{"compound": "fcc Ta", "method": "ADP (force field)", "unit cell volume (4 atoms) [Å³]": 76.53}